First-principles data

With PBEsol, we obtain for rutile-type SiO₂ a unit cell volume (6 atoms) of 47.20 Å³.
Calculations on HfZnSiO₅ (C2/c) with LDA yield a unit cell volume (Z = 4) of 400.1 Å³ and a volume per atom of 12.50 Å³.